Calculated properties

We ran r2SCAN+U on Nd2Mo2O7 (I41/a) and found that its root mean square atomic displacement (Nd, ∥ c, 298 K) is 0.082 angstrom, its rms vibrational amplitude of neodymium in a direction perpendicular to c at 298 K is 0.082 angstrom, its root mean square atomic displacement (Mo, ∥ c, 298 K) is 0.055 angstrom, its rms vibrational amplitude of molybdenum in a direction perpendicular to c at 298 K is 0.056 angstrom, its root mean square atomic displacement (O, ∥ c, 298 K) is 0.076 angstrom and its rms vibrational amplitude of oxygen in a direction perpendicular to c at 298 K is 0.077 angstrom.
When monoclinic HgAg$_{2}$GeTe$_{3}$S (Cm) is calculated with r2SCAN+rVV10, the RMS atomic displacement (Ge, a axis, 298 K) is 0.134 angstrom, the square root of the b-axis mean-square displacement of Ge at 298 K is 0.120 angstrom, the root mean square atomic displacement (Ge, ∥ c, 298 K) is 0.125 angstrom, the RMS atomic displacement (Te, a axis, 298 K) is 0.158 angstrom, the square root of the b-axis mean-square displacement of Te at 298 K is 0.147 angstrom and the root mean square atomic displacement (Te, ∥ c, 298 K) is 0.146 angstrom.